Calculated properties

CaVTeO6 (P-31c); DFT-r2SCAN; magnetic moment 0.00 μB per atom
LiPbVCl₆ (P312); r2SCAN+U; electron effective mass 31.00 electron masses
BiSb3Te6 (P21/m); r2SCAN+rVV10; bulk over shear modulus 3.29; longitudinal sound speed 2.32 km/s; transverse sound speed 1.08 km/s; mean sound speed 1.22 km/s; Debye temperature 111 K; minimum lattice thermal conductivity 0.23 W/(m K)
chalcopyrite cadmium tin phosphide (I-42d); r2SCAN+rVV10; shear modulus 31 GPa; Young's modulus 81 GPa